Task: estimate the r2SCAN+rVV10 with HSE06 band edges result for Mg_In in orthorhombic InAl₄Sb₅ (Imm2) (growth conditions giving the lowest defect formation energy).
Answer: formation energy with Fermi level at valence band top (charge 0) 0.80 eV and formation energy with Fermi level at valence band top (charge -1) 0.83 eV

Task: estimate the r2SCAN+rVV10 with HSE06 band edges result for In_Cd in cubic CdSc₂Se₄ (Fd3̄m) (growth conditions giving the lowest defect formation energy).
Answer: formation energy with Fermi level at valence band top (charge +1) -0.99 eV and formation energy with Fermi level at valence band top (charge 0) 0.35 eV

Task: estimate the r2SCAN with HSE06 band edges result for Ge on P's site in FeSi4P4 (P1) (site 1a at 0.63 0.4 0.12, in the growth that favours it most).
Answer: formation energy with Fermi level at valence band top (charge 0) 1.24 eV and formation energy with Fermi level at valence band top (charge -1) 2.11 eV

Task: estimate the r2SCAN+rVV10 with HSE06 band edges result for S vacancy in Mo2SeS3 (P3m1) (site 1b at 1/3 2/3 0.88, in the growth that favours it most).
Answer: formation energy with Fermi level at valence band top (charge 0) 1.80 eV, formation energy with Fermi level at valence band top (charge -1) 2.62 eV and formation energy with Fermi level at valence band top (charge -2) 4.18 eV

Task: estimate the r2SCAN with HSE06 band edges result for B vacancy in Li3BN2 (P21/c) (in the growth that favours it most) (remark: further charges may be stable).
Answer: formation energy with Fermi level at valence band top (charge -3) 11.61 eV

Q: What does r2SCAN with HSE06 band edges give for La on Ca's site in CaCu2S2 (P-3m1) (in the growth that favours it most) (remark: further charges may be stable)?
A: The formation energy with Fermi level at valence band top (charge +1) is -0.13 eV, the formation energy with Fermi level at valence band top (charge -1) is 5.08 eV and the formation energy with Fermi level at valence band top (charge -2) is 8.09 eV.

Task: estimate the r2SCAN with HSE06 band edges result for Gd_Pd in orthorhombic CuPdSbS₃ (P2₁2₁2₁) (growth conditions giving the lowest defect formation energy) (remark: further charges may be stable).
Answer: formation energy with Fermi level at valence band top (charge 0) 2.54 eV

Task: estimate the r2SCAN with HSE06 band edges result for P_S in wurtzite zinc sulfide (growth conditions giving the lowest defect formation energy).
Answer: formation energy with Fermi level at valence band top (charge +3) 1.72 eV, formation energy with Fermi level at valence band top (charge +2) 0.99 eV, formation energy with Fermi level at valence band top (charge +1) 1.09 eV, formation energy with Fermi level at valence band top (charge 0) 1.35 eV and formation energy with Fermi level at valence band top (charge -1) 2.30 eV

Task: estimate the r2SCAN with HSE06 band edges result for F_S in triclinic Lu₅GaS₉ (P1̄) (Wyckoff position 2i (0.09, 0.98, 0.81), at the chemical potential limit that most favours the defect).
Answer: formation energy with Fermi level at valence band top (charge +1) -0.28 eV and formation energy with Fermi level at valence band top (charge 0) 2.43 eV

Q: What does r2SCAN with HSE06 band edges give for Si_Al in tetragonal GaAlP₂ (P4̄m2) (growth conditions giving the lowest defect formation energy)?
A: The formation energy with Fermi level at valence band top (charge +1) is -1.13 eV, the formation energy with Fermi level at valence band top (charge 0) is 1.09 eV and the formation energy with Fermi level at valence band top (charge -1) is 3.87 eV.

Q: What does r2SCAN with HSE06 band edges give for Al_Si in orthorhombic barium metasilicate (P2₁2₁2₁) (growth conditions giving the lowest defect formation energy)?
A: The formation energy with Fermi level at valence band top (charge +1) is 1.46 eV, the formation energy with Fermi level at valence band top (charge 0) is 2.26 eV and the formation energy with Fermi level at valence band top (charge -1) is 3.69 eV.

Task: estimate the r2SCAN+rVV10 with HSE06 band edges result for H_Te in rhombohedral germanium telluride (growth conditions giving the lowest defect formation energy).
Answer: formation energy with Fermi level at valence band top (charge +1) 2.47 eV

Q: What does r2SCAN+rVV10 with HSE06 band edges give for V_S in orthorhombic InGaS₃ (Cmc2₁) (Wyckoff position 4a at (0, 0.06, 0.71), chemical potentials most favourable to the defect) (remark: further charges may be stable)?
A: The formation energy with Fermi level at valence band top (charge +2) is -1.21 eV, the formation energy with Fermi level at valence band top (charge +1) is 0.69 eV, the formation energy with Fermi level at valence band top (charge 0) is 1.93 eV, the formation energy with Fermi level at valence band top (charge -1) is 4.40 eV and the formation energy with Fermi level at valence band top (charge -2) is 6.94 eV.

Q: What does r2SCAN with HSE06 band edges give for interstitial O in NdMoO4Br (P-1) (in the growth that favours it most) (remark: further charges may be stable)?
A: The formation energy with Fermi level at valence band top (charge 0) is 3.38 eV, the formation energy with Fermi level at valence band top (charge -1) is 4.98 eV and the formation energy with Fermi level at valence band top (charge -2) is 6.34 eV.

Task: estimate the r2SCAN+rVV10 with HSE06 band edges result for Gd on Na's site in NaBr·2H2O (P21/c) (in the growth that favours it most) (remark: further charges may be stable).
Answer: formation energy with Fermi level at valence band top (charge 0) 7.11 eV

Q: What does r2SCAN with HSE06 band edges give for N_O in tetragonal lutetium tantalate (I4₁/a) (growth conditions giving the lowest defect formation energy) (remark: further charges may be stable)?
A: The formation energy with Fermi level at valence band top (charge +3) is -2.27 eV, the formation energy with Fermi level at valence band top (charge +2) is -1.32 eV, the formation energy with Fermi level at valence band top (charge +1) is 0.63 eV, the formation energy with Fermi level at valence band top (charge 0) is 2.49 eV and the formation energy with Fermi level at valence band top (charge -1) is 4.29 eV.